At the r2SCAN with spin–orbit coupling level, orthorhombic Na$_{2}$LiAlP$_{2}$ (Cmce) shows a valence spin splitting of 0.00 meV, a valence spin splitting coefficient α of 0.00 eV Å, a conduction spin splitting of 0.00 meV and a conduction spin splitting coefficient α of 0.00 eV Å. According to r2SCAN+rVV10, hexagonal TaS$_{2}$(0001) grown on hexagonal Ru(0001) has a work of separation of 2.30 J/m², a shortest distance across of 2.34 Å and a contact potential of 0.923 eV. According to DFT-r2SCAN, orthorhombic Hf$_{3}$NiIr$_{2}$Ga$_{2}$Al (Amm2) has a plasma frequency of 1.80 eV, a rms Fermi velocity of 3.28 ×10⁵ m/s, a resistivity times mean free path of 55.8 ×10⁻¹⁶ Ω m², a lowest plasma frequency of 0.96 eV, a highest plasma frequency of 2.80 eV and a resistivity times mean free path along best axis of 25.8 ×10⁻¹⁶ Ω m². At the r2SCAN+U+rVV10 shifted to the HSE06 gap level, tetragonal KVCl$_{4}$ (I4$_{1}$/amd) shows a refractive index at long wavelengths of 1.63, an electronic permittivity of 2.66, a refractive index at 589 nm of 1.66, a birefringence at long wavelengths of 0.035, a birefringence at 589 nm of 0.040 and a Abbe number of 25.